## rhombohedral Al2O3(01-12) deposited on monoclinic NiWO4(010)
r²SCAN+rVV10 results
interface separation energy: 1.91 J m⁻²
closest atomic contact across the interface: 1.92 angstrom
interfacial dipole shift: 0.976 eV

## orthorhombic Cu3Sn(001) deposited on hexagonal NbN(10-11)
r²SCAN+rVV10 results
interface separation energy: 2.81 J m⁻²
closest atomic contact across the interface: 2.49 angstrom
contact potential difference Φ(Cu3Sn) − Φ(NbN): 1.00 eV

## P4mm BaTiO3(110) on F-43m GaN(110)
r²SCAN+rVV10 results
interface separation energy: 1.26 J m⁻²
closest atomic contact across the interface: 1.93 angstrom
interfacial dipole shift: -1.35 eV

## hexagonal AlN(11-20) deposited on cubic Cu3NbS4(110)
r²SCAN+rVV10 results
interface separation energy: 0.90 J m⁻²
closest atomic contact across the interface: 1.91 angstrom
interfacial dipole shift: -0.23 eV

## C49 HfGe2(001) deposited on trigonal AgScSe2(10-14)
r²SCAN+rVV10 results
remark: this method failed a lab check: work of separation
interface separation energy: 1.41 J m⁻²

## 3C-Ag(111) deposited on hexagonal InGaO3(0001)
r²SCAN+rVV10 results
remark: this method failed a lab check: work of separation
interface separation energy: 0.734 J m⁻²

## Cu(001) on Pd2Si(10−11) (Fe2P structure)
r²SCAN+rVV10 results
work of interfacial separation per unit area: 2.71 J m⁻²
work of adhesion (capped at twice the metal surface energy): 2.71 J m⁻²
contact angle (CA): 70 deg
equilibrium interfacial distance d0: 1.70 angstrom

## CoAl(110)–HfN(001) interface
r²SCAN+rVV10 results
work of interfacial separation per unit area: 3.21 J m⁻²
work of adhesion (capped at twice the metal surface energy): 3.21 J m⁻²
contact angle (CA): 78.3 deg
equilibrium interfacial distance d0: 2.22 angstrom

## monoclinic ZrS3(001) deposited on orthorhombic inverse perovskite Sr3SiO(100)
r²SCAN+rVV10 results
interface separation energy: 1.27 J m⁻²
closest atomic contact across the interface: 2.86 angstrom

## A15 W(110) deposited on cubic BeSe(110)
r²SCAN+rVV10 results
remark: this method failed a lab check: work of separation
interface separation energy: 2.24 J m⁻²

## monoclinic GeS2(001) deposited on orthorhombic YF3(101)
r²SCAN+rVV10 results
interface separation energy: 0.25 J m⁻²
closest atomic contact across the interface: 2.76 angstrom
interfacial dipole shift: -0.22 eV

## rhombohedral BaSiF6(10-10) deposited on ferroelectric orthorhombic HfO2(100)
r²SCAN+rVV10 results
interface separation energy: 0.61 J m⁻²
closest atomic contact across the interface: 2.34 angstrom
interfacial dipole shift: -0.75 eV